Simulation summary

r²SCAN predicts that Na2NpPuN4 (P2/m) has a magnetic moment per atom of 0.6 Bohr magnetons per atom.